DFT results

According to HSE06, MgNiNpO6 (C2/c) has a largest unsigned sphere-projected magnetic moment among nickel sites of 0.88 μB.

According to r2SCAN, Ca2Ti6O11N2 (Cm) has an energy separation between the two highest valence bands of 0.09 eV.

According to r2SCAN shifted to the HSE06 gap, La$_{2}$B$_{4}$O$_{9}$ (No. 2) has a refractive index extrapolated to infinite wavelength of 1.80, an optical permittivity ε$_{opt}$ of 3.23, a refractive index n (λ = 589 nm) of 1.81, a long-wavelength Δn of 0.038, an optical birefringence at 589 nm of 0.039 and an Abbe no. of 70.

At the r2SCAN+rVV10 level, Cmcm ZrSi(111) on I4/mmm MoSi2(101) shows a work of separation W$_{sep}$ of 2.78 J/m², a minimum interfacial distance of 2.26 Å and a work function of ZrSi minus that of MoSi$_{2}$ of -0.95 eV.

According to LDA, Mg$_{3}$La$_{2}$Ag (No. 25) has an electronic DOS in a window of about ±0.4 eV centered on the Fermi energy of 0.877 states/eV per atom.

According to r2SCAN, Sc4HfIn5 (P4/mmm) has a N(E$_{F}$) of 0.50 per eV per atom.

According to r2SCAN, Cs2LiVO4 (Cmc21) has a nearest-neighbour V–O distance of 1.71 Å, a nearest-neighbour Li–O distance of 1.91 Å and a nearest-neighbour Cs–O distance of 3.08 Å.

According to r2SCAN, Hf$_{3}$NiRh$_{2}$InAl$_{2}$ (No. 38) has an interband part of Im ε(ω) at a photon energy of 0.5 eV of 24, an interband part of Im ε(ω) at a photon energy of 0.75 eV of 20, an interband part of Im ε(ω) at a photon energy of 1 eV of 18, an interband part of Im ε(ω) at a photon energy of 1.25 eV of 40, an interband part of Im ε(ω) at a photon energy of 1.5 eV of 30 and an interband part of Im ε(ω) at a photon energy of 2 eV of 21.

According to r2SCAN with HSE06 band edges, Si on Ga's site in Ga4SiO8 (C2/m) (site 4i at 0.46 0 0.28, in the growth that favours it most) has a formation energy at the VBM for charge state +1 of -3.09 eV and a formation energy at the VBM for charge state 0 of 1.46 eV.

According to PBEsol, Cs$_{2}$PbTe$_{2}$ (No. 72) (+1.2% isotropic strain within the (001) plane) has a volume of 50 A^3/atom.

At the r2SCAN level, Sc$_{2}$HfRh$_{3}$ (No. 65) shows an unscreened free-carrier plasma energy ħω_p of 5.31 eV, a smallest eigenvalue of the unscreened plasma frequency tensor of 5.04 eV, a lowest plasmon energy ħω_pl of 12.00 eV, a −ε$_{1}$/ε$_{2}$ at 633 nm of 0.28, a solar absorptance of an opaque sample of 45 % and a visible light transmission (VLT) through a 10 nm film of 45 %.

At the r2SCAN level, Pb$_{2}$HfReO$_{6}$(111) (No. 12) shows a γ$_{surf}$ of 1.0 J/m².